PET-OMat-S (machine-learned potential) gives vacancy-ordered double perovskite Cs₂PtBr₆ a cell volume (Z = 4) of 1352 Å³.

PET-MAD-S 1.6 (machine-learned potential) predicts that Sn6S2PoTe3 [C2/m] has a cell volume of 736.6 Å³, a number of formula units Z of 2 and a volume per atom of 30.69 Å³.

LDA predicts that 2H-SiC has a cell volume of 40.83 Å³ and a number of formula units Z of 2.

r2SCAN predicts that Mn₃Co₂₀B₆ [Fm3̄m] has a cell volume of 1139 Å³ and a number of atoms in the cell of 116.

r2SCAN predicts that LaAuAs₂ [Fmm2] has a cell volume (Z = 8) of 724.8 Å³.

r2SCAN gives PrCuGa₂ [Cmmm] a cell volume of 315.7 Å³, a number of atoms in the cell of 16 and a volume per atom of 19.73 Å³.

BLYP predicts that BaSrMgWO₆ [F4̄3m] has a cell volume of 549.0 Å³ and a number of formula units Z of 4.

HSE06 gives AgTaO3 [R-3c] a cell volume (hexagonal axes, 30 atoms) of 364.5 Å³.

r2SCAN+rVV10 predicts that YHf₃N₄ [Pm3̄m] has a cell volume (Z = 1) of 97.04 Å³.

optB88-vdW gives Ta₄SnC₂P [P6̄m2] a cell volume (8 atoms) of 118.7 Å³.

r2SCAN+rVV10 predicts that Rb2NaBiCl6 [R-3] has a cell volume (hexagonal axes) of 896.1 Å³, a number of atoms in the cell of 30 and a volume per atom of 29.87 Å³.

r2SCAN gives MnAu₄Zn₃ [P4/mmm] a cell volume (8 atoms) of 126.7 Å³.

HSEsol predicts that Ca₂TaO₃ [C2/m] has a cell volume of 142.3 Å³ and a number of atoms in the cell of 12.

r2SCAN+U gives La₂AcPuO₈ [P2/m] a cell volume (Z = 1) of 182.8 Å³.

r2SCAN gives EuCuIn₄ [Cmcm] a cell volume of 563.3 Å³ and a number of atoms in the cell of 24.

PBEsol predicts that Ir₂PdMg₃ [Cmmm] has a cell volume (Z = 2) of 178.4 Å³ and a volume per atom of 14.86 Å³.

HSE06 gives In₂GaAlSe₆ [C2/c] a cell volume of 1075 Å³, a number of formula units Z of 4 and a volume per atom of 26.86 Å³.

HSEsol predicts that Zr₃Sn [P6₃/mmc] has a cell volume of 172.9 Å³, a number of atoms in the cell of 8 and a volume per atom of 21.62 Å³.

r2SCAN predicts that Tl₂Ba₂GeSe₅ [Immm] has a cell volume of 642.4 Å³ and a number of formula units Z of 2.

LDA predicts that AsI₃ [R3̄] has a cell volume (hexagonal axes, 24 atoms) of 841.6 Å³.

r2SCAN+rVV10 gives SmYGeI2 [P3m1] a cell volume (Z = 1) of 166.6 Å³.

r2SCAN+D3(BJ) predicts that K₂SeS₂ [Cmc2₁] has a cell volume (20 atoms) of 539.8 Å³.

PBE0 gives KNa(N₃)₂ [P2/m] a cell volume of 137.1 Å³, a number of formula units Z of 1 and a volume per atom of 17.14 Å³.

MACE-MPA-0 (machine-learned potential) predicts that Ta₃Mo₂ [Fmmm] has a cell volume of 344.0 Å³, a number of formula units Z of 4 and a volume per atom of 17.20 Å³.

r2SCAN predicts that AcPaSi2O8 [I-4m2] has a cell volume (Z = 2) of 326.2 Å³.

vdW-DF-cx predicts that Bi₂Al₂Te₅ [P3̄m1] has a cell volume (Z = 1) of 262.1 Å³ and a volume per atom of 29.12 Å³.

r2SCAN predicts that NaGeB₃ [Pnnm] has a cell volume (Z = 4) of 245.6 Å³.

MACE-MPA-0 (machine-learned potential) gives A15 Cr₃Si a cell volume of 91.13 Å³, a number of atoms in the cell of 8 and a volume per atom of 11.39 Å³.

r2SCAN+rVV10 gives Ag₄InSn₂Sb [Pmm2] a cell volume (Z = 1) of 172.7 Å³.

MACE-MPA-0 (machine-learned potential) gives CuCoBr2I2 [P1] a cell volume (6 atoms) of 214.0 Å³.

PET-MAD-S 1.6 (machine-learned potential) predicts that HgZnF4 [Cmmm] has a cell volume of 168.5 Å³, a number of formula units Z of 2 and a volume per atom of 14.04 Å³.

LDA predicts that Cu₃AgIn₅ [I4̄m2] has a cell volume (Z = 2) of 344.4 Å³.